1. RbPtTeO₆ [P312]: r²SCAN atomic volume 17 Å3/atom